DFT results

SOGGA predicts that MgZnSe2 (P-4m2, No. 115) (at p = 2 GPa) has a cell volume per atom of 23 Å³/atom.